First-principles data

DFT-HSE06 gives Sr2LaRuO6 (P-1) (remark: another spin order may be lower) a total magnetic moment of 3.0 μB/formula unit.